Simulation summary

orthorhombic La3Zn4Al4 [Immm] was studied in r²SCAN, where its per-atom electron population of the occupied La(5d) states equals 2.4, its DOS-weighted average of E − EF over occupied La 5d states equals -1.79 eV, its per-atom electron population of the occupied La(4f) states equals 0.1, its DOS-weighted average of E − EF over occupied La 4f states equals -1.32 eV, its per-atom electron population of the occupied Zn(3d) states equals 9.9 and its DOS-weighted average of E − EF over occupied Zn 3d states equals -7.33 eV.
trigonal CaBi2O6 [P-31m] (at 600 K) was studied in r²SCAN, where its 50% thermal conductivity accumulation frequency equals 65 1/cm and its 90% thermal conductivity accumulation frequency equals 197 1/cm.
tetragonal CsTlTcF6 [P4_2nm] was studied in r²SCAN, where its Vzz at the Tc nucleus equals 1.24 ×10²¹ V/m², its technetium electric field gradient (EFG) asymmetry parameter equals 0.39, its modulus of the technetium nuclear quadrupole coupling e²Qq/h equals 3.86 MHz and its maximum technetium nuclear quadrupole resonance (NQR) frequency equals 0.635 MHz.
rhombohedral Tb4HfAl15 [R-3m] was studied in r²SCAN, where its average Bader volume per Tb atom equals 17.4 Å3, its average Bader volume per Hf atom equals 17.9 Å3 and its average Bader volume per Al atom equals 19.0 Å3.
Within r²SCAN with spin–orbit coupling, monoclinic FeGeSe [P2_1/c] (remark: The undoped crystal's own electrons and holes change the coefficient by 10 μV/K or more up to 10²⁰ per cm³ at 600 K and up to 10²⁰ at 900 K, and the second set's often at heavier doping and lower temperature too. Those values, of which some even have their sign reversed, hang on the gap, and on giving electrons and holes the same relaxation time. r2SCAN usually makes a gap too narrow) is found to have a Seebeck coefficient α without doping (third most conductive axis, T = 300 K) of -19 μV/K, a Seebeck coefficient α without doping (third most conductive axis, T = 600 K) of -30 μV/K and a Seebeck coefficient α without doping (third most conductive axis, T = 900 K) of -23 μV/K.
Within r²SCAN with HSE06 band edges, the V_O defect in triclinic Zr2ON2 [P1] (site 1a at 0.52 0.06 0.84) (remark: further charges may be stable) is found to have a (+1/+2) level relative to the valence band maximum of 1.53 eV, a (+1/+2) level's depth below the conduction band minimum of 1.11 eV, a (0/+1) level relative to the valence band maximum of 2.08 eV and a (0/+1) level's depth below the conduction band minimum of 0.57 eV.
V_W-V_S in 2H-tungsten disulfide was studied in HSE (remark: v_W(-3) may not be converged), where its binding energy Eb (n-type limit, EF = Ec, energy cost of separating the pair) equals 1.50 eV.
rhombohedral ZnGeAsP [R3m] was studied in r²SCAN (remark: metallic, and in good metals electrons carry most of the heat), where its B/G equals 1.64, its longitudinal elastic wave velocity (vl) equals 5.16 km s⁻¹, its transverse sound velocity equals 2.99 km s⁻¹, its average sound velocity equals 3.32 km s⁻¹, its Debye temperature (ΘD) equals 356 K and its κph,min equals 0.80 W/(m·K).
R32 Ni3Se2(10-11) on Fd-3m ZnAl2O4(100) was studied in r²SCAN+rVV10, where its shortest film–substrate distance equals 1.91 angstrom and its interfacial dipole equals -1.05 eV.
Within r²SCAN, KCaAl2F9 [C2221] is found to have a shortest Al–F distance of 1.77 angstrom, a shortest Ca–F distance of 2.16 angstrom and a shortest K–F distance of 2.68 angstrom.
V_Al-Be_Al in aluminum nitride was studied in HSE (remark: Be_Al–v_Al can rearrange into a lower defect), where its (-1/0) level relative to the valence band maximum equals 1.53 eV, its (-1/0) level's depth below the conduction band minimum equals 4.06 eV, its (-2/-1) level relative to the valence band maximum equals 2.28 eV, its (-2/-1) level's depth below the conduction band minimum equals 3.32 eV, its (-3/-2) level relative to the valence band maximum equals 2.85 eV and its (-3/-2) level's depth below the conduction band minimum equals 2.75 eV.
Within HSE, orthorhombic zirconyl fluoride [Pca2_1] is found to have a computed band gap of 5.95 eV.
Within HSE06 with spin–orbit coupling, electrons in tetragonal YBi2O4F [P4/mmm] is found to have a thermopower at 600 K for a doping level of 1e+18 cm⁻³ of -434 μV/K, a thermopower at 600 K for a doping level of 1e+19 cm⁻³ of -242 μV/K and a thermopower at 600 K for a doping level of 1e+20 cm⁻³ of -87 μV/K.
Within r²SCAN, orthorhombic Cs4Mg2Zn2As3P [Fmm2] is found to have an electron band mass of 0.23 m₀.
triclinic Ba2BiO4 [P1] was studied in HSE06 with spin–orbit coupling, where its S (undoped, 300 K) equals -298 μV/K, its S (undoped, 600 K) equals -174 μV/K and its S (undoped, 900 K) equals -137 μV/K.
Within r²SCAN+rVV10, Cs4Hg3Cl10 [I4/mmm] is found to have an electron effective mass in the ab plane of 0.26 m₀ and a conduction-band effective mass along c of 2.3 m₀.
The (010) face of triclinic TiV15O24 [P1] (terminated by a half-occupied layer of O, with a half-occupied layer of V, a half-occupied layer of O, 2 O and TiV beneath) was studied in r²SCAN, where its vacuum work function equals 4.40 eV.
Within r²SCAN, ZrTiGa2 [Pmmm] is found to have an ε2 at 0.5 eV excluding the intraband (Drude) term of 34, an ε2 at 0.75 eV excluding the intraband (Drude) term of 40, an ε2 at 1 eV excluding the intraband (Drude) term of 26, an ε2 at 1.25 eV excluding the intraband (Drude) term of 25, an ε2 at 1.5 eV excluding the intraband (Drude) term of 23 and an ε2 at 2 eV excluding the intraband (Drude) term of 19.
Within r²SCAN, the (114) face of tetragonal Pt12Ga3Sb [P4/mmm] is found to have a vacuum work function of 5.15 eV.
hexagonal Te2Se [P6_3mc] was studied in r²SCAN+rVV10 with HSE06 band edges, where its p-type Fermi-level pinning energy relative to the valence band maximum equals 0.39 eV.
Within r²SCAN, trigonal Pa3Ru9B2 [P-3m1] is found to have a compression modulus of 247 GPa.
Within r²SCAN, orthorhombic Yb3Pd [Pnma] is found to have a Vzz at the Pd nucleus of 5.51 ×10²¹ V/m², a palladium electric field gradient (EFG) asymmetry parameter of 0.32, a modulus of the palladium nuclear quadrupole coupling e²Qq/h of 88.0 MHz and a maximum palladium nuclear quadrupole resonance (NQR) frequency of 25.9 MHz.
Cl on O's site in V2O3(SeO4)2 [C2/c] (site 8f at 0.15 0.12 0.91, in equilibrium with the phases into which the crystal would decompose) was studied in r²SCAN with HSE06 band edges, where its ΔHf (EF = E_VBM + Eg/2) equals 1.76 eV.
triclinic C18H12N2O4Zn [P-1] was studied in r²SCAN+rVV10, where its Vzz at the Zn nucleus equals -3.09 ×10²¹ V/m², its zinc electric field gradient (EFG) asymmetry parameter equals 0.97, its modulus of the zinc nuclear quadrupole coupling e²Qq/h equals 9.12 MHz and its maximum zinc nuclear quadrupole resonance (NQR) frequency equals 2.42 MHz.